DFT results

## ZnSeO3 (P21/c)
r²SCAN results
Vzz at the Zn nucleus: -2.69 ×10²¹ V/m²
Zn-site field-gradient asymmetry parameter: 0.33
abs(CQ) for Zn: 7.95 MHz
highest-frequency Zn NQR line: 2.34 MHz
Vzz at the Se nucleus: -35.0 ×10²¹ V/m²
Se-site field-gradient asymmetry parameter: 0.14

## Pt6La2SiB (I4mm)
r²SCAN results
intensity reflection coefficient at 450 nm: 51 %
intensity reflection coefficient at 550 nm: 50 %
intensity reflection coefficient at 633 nm: 63 %
intensity reflection coefficient at 650 nm: 64 %

## amorphous Ge0.9Si0.1O1.71N0.19 on GaN
r2SCAN with hybrid band edges results
remark: a learned potential made the glass; this method failed a lab check: barrier for electrons
conduction band offset (CBO, the insulator minus the semiconductor): 1.05 eV

## PuNi2Sr3O9 (P-3m1)
r2SCAN+U results
Ni atomic magnetic moment μ(Ni): 1.42 μ_B
Pu atomic magnetic moment μ(Pu): 1.65 μ_B

## AlRuW (Cmcm)
r²SCAN results
bulk modulus K: 246 GPa

## RuMgLaRaO6 (I-4)
r²SCAN results
O 2p orbital occupancy per atom: 5.0
barycentre of the filled part of the O 2p band referenced to the valence band edge Ev: -2.67 eV

## Cu3CoPtNi (P4mm)
r²SCAN results
net magnetization: 0.37 Bohr magnetons per atom

## Sc3AlSi2 (Immm)
r²SCAN results
bulk modulus K: 97 GPa

## Ac2CeRb3O6 (C2/m)
r2SCAN+U results
separation of the two highest valence bands in the VBM spin channel: 2.63 eV
energy separation between the spin-up and spin-down valence-band maxima: 2.64 eV

## AuCoS2 (R-3m)
r2SCAN + SOC results
remark: The undoped crystal's own electrons and holes change the coefficient by 10 μV/K or more up to 10¹⁹ per cm³ at 600 K and up to 10²⁰ at 900 K, and the second set's often at heavier doping and lower temperature too. Those values, of which some even have their sign reversed, hang on the gap, and on giving electrons and holes the same relaxation time. r2SCAN usually makes a gap too narrow. HSE06 gives these bands a gap of 1.19 eV
undoped Seebeck coefficient α at 300 K (scattering rate ∝ DOS): 158 μV/K
undoped Seebeck coefficient α at 600 K (scattering rate ∝ DOS): -1 μV/K
undoped Seebeck coefficient α at 900 K (scattering rate ∝ DOS): -30 μV/K

## TlNaRb2Cl6 (P2_1/c)
r2SCAN+rVV10 results
distance to the convex hull: 0.0 meV/atom
crystal binding energy relative to isolated atoms: 3.08 eV per atom
ρ: 3.58 g/cm³
formation energy per atom including spin-orbit coupling: -1.774 eV per atom

## cubic strontium titanate
HSEsol results
formation energy: -3.39 eV per atom
measured: formation enthalpy -1672.4 kJ/mol (298 K)

## FeTi5Sb6 (P-3m1)
LDA, by the generalised Bloch theorem results
spin-spiral stabilisation energy relative to the most stable collinear order (generalised Bloch theorem): 0.0 meV per magnetic atom

## Sn2Au2LaBa (P-3m1)
r²SCAN results
Ba 5p orbital occupancy per atom: 6.0
Ba 5p-band center vs. EF (occupied states): -13.78 eV
La 5d orbital occupancy per atom: 2.1
La 5d-band center vs. EF (occupied states): -2.47 eV
La 4f orbital occupancy per atom: 0.2
La 4f-band center vs. EF (occupied states): -1.72 eV

## MgSiAsP (I212121)
r²SCAN results
percent change in lattice parameter a per 1% change in volume: 0.25
percent change in lattice parameter b per 1% change in volume: 0.25
percentage lattice strain Δc/c at 1% volume dilatation: 0.50

## GaNaTe2 (P1), without spin polarization
r²SCAN results
ρ: 4.37 g/cm³
crystal binding energy relative to isolated atoms: 2.77 eV per atom

## FeSnF6·6H2O (R-3)
r2SCAN+U+rVV10 results
nearest-neighbour bond length d(O–H): 0.97 Å
nearest-neighbour bond length d(H–F): 1.74 Å
nearest-neighbour bond length d(Sn–F): 1.97 Å
nearest-neighbour bond length d(Fe–O): 2.11 Å

## Ag2HgI3Br (Cm)
r2SCAN+rVV10 results
mean Bader atomic volume of silver: 25.1 Å³
mean Bader atomic volume of mercury: 27.7 Å³
mean Bader atomic volume of iodine: 43.7 Å³
mean Bader atomic volume of bromine: 36.6 Å³

## Sc5Gd3O12 (Ia-3d), migration of the oxygen vacancy, ion charge: -2, path: the easiest
r2SCAN on a learned potential's paths results
activation energy for migration: 0.29 eV

## MgFe3Rh4 (R-3m)
r²SCAN results
mean net atomic charge of Mg from Bader analysis: 1.60 e
mean net atomic charge of Fe from Bader analysis: 0.66 e
mean net atomic charge of Rh from Bader analysis: -0.89 e

## Pu2KF11 (Ibam)
r2SCAN+U results
Pu spin moment magnitude (with SOC): 2.49 μ_B

## Pd3Mg2O8 (C2/m)
r²SCAN results
formation energy: -1.25 eV per atom

## MnNi3Al2 (P-3m1)
r²SCAN results
bandwidth of hyperbolic dispersion: 0.00 eV
average imaginary part of the interband relative permittivity (800–2500 nm): 41

## Ti3SbGa2N2 (P3m1)
r²SCAN results
theoretical band gap: 0.00 eV